DFT results

[r2SCAN+rVV10] K₅CuSb₂ [R-3m]: S_vib at 50 K = 78.4 J/(mol K), S_vib at 100 K = 178.4 J/(mol K), S_vib at 200 K = 304.0 J/(mol K), S_vib at 298 K = 380.8 J/(mol K), S_vib at 600 K = 518.4 J/(mol K), S_vib at 1000 K = 620.0 J/(mol K)